DFT results

orthorhombic CoHf$_3$NbSb$_2$Ti$_2$ (Amm2) by HSE06 → unit cell volume (18 atoms) 340.0 Å³, volume per atom 18.89 Å³
rhombohedral BiS$_2$Tl (R$\bar{3}$m) by MACE-MPA-0 (machine-learned potential) → unit cell volume (hexagonal axes, Z = 3) 336.7 Å³
CNAS (Al$_3$Ca$_3$NbO$_{14}$Si$_2$) by MACE-MPA-0 (machine-learned potential) → unit cell volume 284.4 Å³, number of atoms in the cell 23, volume per atom 12.36 Å³
tetragonal LaNi$_2$P$_2$ (P4/nmm) by r²SCAN → unit cell volume (Z = 2) 154.3 Å³
triclinic C$_{24}$H$_{30}$Cd$_2$N$_2$O$_{10}$ (P$\bar{1}$) by r2SCAN+rVV10 → unit cell volume 600.4 Å³, number of atoms in the cell 68
orthorhombic CoFeMnPt (Pmmm) by SevenNet-0 (machine-learned potential) (remark: not the ground state) → unit cell volume 49.75 Å³, number of formula units Z 1
NbTa2O6 (P-3m1) by r²SCAN → unit cell volume 91.73 Å³, number of formula units Z 1
monoclinic Ag$_2$BeS$_2$Se$_2$Si (Pc) by r2SCAN+rVV10 → unit cell volume (Z = 2) 328.8 Å³
ZnAl2O4 spinel (Fd-3m) by HSEsol → unit cell volume (56 atoms) 516.9 Å³, volume per atom 9.230 Å³
orthorhombic AlMoSi (Fdd2) by SOGGA → unit cell volume 335.7 Å³, number of atoms in the cell 24, volume per atom 13.99 Å³
tetragonal CoNiScSi$_2$ (I$\bar{4}$m2) by GGA-PBEsol → unit cell volume 133.6 Å³, number of atoms in the cell 10
monoclinic SiTi$_2$Zn$_3$ (C2/c) by r²SCAN → unit cell volume (96 atoms) 1395 Å³
rhombohedral CdCs$_2$K$_2$P$_2$ (R$\bar{3}$m) by PET-MAD-S 1.6 (machine-learned potential) → unit cell volume (hexagonal axes) 860.7 Å³, number of formula units Z 3
monoclinic GeMgNa$_2$O$_4$ (Pc) by r²SCAN → unit cell volume 213.4 Å³, number of atoms in the cell 16
Ag2ZnGeS4 (I-42m) by HSE06 → unit cell volume (16 atoms) 348.3 Å³
Y2HfO3 (I4/mmm) by rMS-RPBEl → unit cell volume (12 atoms) 162.6 Å³